With r2SCAN, we obtain for Ti2C (Fd-3m) an unscreened plasma energy ħω_pl of 2.7 eV, an RMS Fermi speed of 0.31 ×10⁶ m/s, a logarithmic average phonon frequency ω_log of 32 meV, a root-mean-square phonon energy ħω_2 weighted by electron–phonon coupling of 42 meV, an Eliashberg function moment 2∫ω α²F(ω) dω of 310 meV² and a phonon energy at which the cumulative electron-phonon coupling λ(ω) reaches half its total of 32 meV.
Calculations on MoP (P-6m2) with r2SCAN yield an unscreened plasma energy ħω_pl of 5.5 eV, an RMS Fermi speed of 0.67 ×10⁶ m/s, a logarithmic average phonon frequency ω_log of 29 meV, a root-mean-square phonon energy ħω_2 weighted by electron–phonon coupling of 34 meV, an Eliashberg function moment 2∫ω α²F(ω) dω of 320 meV² and a phonon energy at which the cumulative electron-phonon coupling λ(ω) reaches half its total of 26 meV.
Calculations on Zn2PtRh (Fm-3m) with r2SCAN yield an unscreened plasma energy ħω_pl of 6.0 eV, an RMS Fermi speed of 0.80 ×10⁶ m/s, a logarithmic average phonon frequency ω_log of 13 meV, a root-mean-square phonon energy ħω_2 weighted by electron–phonon coupling of 17 meV, an Eliashberg function moment 2∫ω α²F(ω) dω of 27 meV² and a phonon energy at which the cumulative electron-phonon coupling λ(ω) reaches half its total of 14 meV.
Calculations on Pt5Sr (P6/mmm) with PBEsol+SOC yield a ħω_p,a of 3.9 eV and a c-axis plasma frequency of 4.5 eV.
Calculations on La2Cu2In (P4/mbm) with r2SCAN yield an unscreened plasma energy ħω_pl of 3.4 eV, an RMS Fermi speed of 0.39 ×10⁶ m/s, a spin-summed Fermi-level DOS of 0.69 per eV per atom, an electron–phonon mass-enhancement parameter λ of 0.69, an electron–phonon transport coupling constant λ_tr of 0.76 and a phonon energy at which the cumulative transport electron-phonon coupling reaches half its total of 7.6 meV.
Calculations on Pd5SrGe2 (Immm) with r2SCAN yield an unscreened plasma energy ħω_pl of 4.1 eV, an RMS Fermi speed of 0.54 ×10⁶ m/s, a spin-summed Fermi-level DOS of 0.40 per eV per atom, an electron–phonon mass-enhancement parameter λ of 0.39, an electron–phonon transport coupling constant λ_tr of 0.34 and a phonon energy at which the cumulative transport electron-phonon coupling reaches half its total of 10 meV.
Calculations on Sr2N (R-3m) with r2SCAN yield a ħω_p,a of 3.1 eV and a c-axis plasma frequency of 0.96 eV.
Calculations on TiHf2N (Immm) with r2SCAN yield an unscreened plasma energy ħω_pl of 3.7 eV, an RMS Fermi speed of 0.43 ×10⁶ m/s, a spin-summed Fermi-level DOS of 0.45 per eV per atom, an electron–phonon mass-enhancement parameter λ of 0.32, an electron–phonon transport coupling constant λ_tr of 0.36 and a phonon energy at which the cumulative transport electron-phonon coupling reaches half its total of 16 meV.
With r2SCAN, we obtain for Y2PdCuGa4 (Amm2) an unscreened plasma energy ħω_pl of 3.3 eV, an RMS Fermi speed of 0.52 ×10⁶ m/s, a spin-summed Fermi-level DOS of 0.28 per eV per atom, an electron–phonon mass-enhancement parameter λ of 0.30, an electron–phonon transport coupling constant λ_tr of 0.30 and a phonon energy at which the cumulative transport electron-phonon coupling reaches half its total of 14 meV.
Calculations on B2 RhSc (Pm-3m) with r2SCAN yield an unscreened plasma energy ħω_pl of 4.5 eV, an RMS Fermi speed of 0.70 ×10⁶ m/s, a logarithmic average phonon frequency ω_log of 18 meV, a root-mean-square phonon energy ħω_2 weighted by electron–phonon coupling of 23 meV, an Eliashberg function moment 2∫ω α²F(ω) dω of 34 meV² and a phonon energy at which the cumulative electron-phonon coupling λ(ω) reaches half its total of 20 meV.
Calculations on SmCoC2 (Amm2) with r2SCAN yield a ħω_p,a of 2.2 eV, a plasma frequency along the b axis of 2.0 eV and a c-axis plasma frequency of 2.1 eV.
Calculations on PtTe (R-3m) with PBEsol+SOC yield an unscreened plasma energy ħω_pl of 5.9 eV, an RMS Fermi speed of 0.79 ×10⁶ m/s, a spin-summed Fermi-level DOS of 0.47 per eV per atom, an electron–phonon mass-enhancement parameter λ of 0.46, an electron–phonon transport coupling constant λ_tr of 0.43 and a phonon energy at which the cumulative transport electron-phonon coupling reaches half its total of 9.1 meV.
With r2SCAN, we obtain for Cu4Nb5Si4 (I4/m) an unscreened plasma energy ħω_pl of 2.5 eV, an RMS Fermi speed of 0.36 ×10⁶ m/s, a spin-summed Fermi-level DOS of 0.27 per eV per atom, an electron–phonon mass-enhancement parameter λ of 0.20, an electron–phonon transport coupling constant λ_tr of 0.20 and a phonon energy at which the cumulative transport electron-phonon coupling reaches half its total of 22 meV.
Calculations on ε-TaN (P-62m) with PBEsol+SOC yield an unscreened plasma energy ħω_pl of 3.2 eV, an RMS Fermi speed of 0.70 ×10⁶ m/s, a logarithmic average phonon frequency ω_log of 29 meV, a root-mean-square phonon energy ħω_2 weighted by electron–phonon coupling of 43 meV, an Eliashberg function moment 2∫ω α²F(ω) dω of 220 meV² and a phonon energy at which the cumulative electron-phonon coupling λ(ω) reaches half its total of 23 meV.
With r2SCAN, we obtain for Ni4DyB (P6/mmm) a ħω_p,a of 2.9 eV and a c-axis plasma frequency of 4.9 eV.
Calculations on Au5MgCa (I-4m2) with PBEsol+SOC yield a ħω_p,a of 4.8 eV and a c-axis plasma frequency of 4.2 eV.